First-principles data

r2SCAN+rVV10 run on orthorhombic La2SeS2 (space group Immm) finished: volume of the conventional unit cell (10 atoms) = 329.7 Å³, volume per atom = 32.97 Å³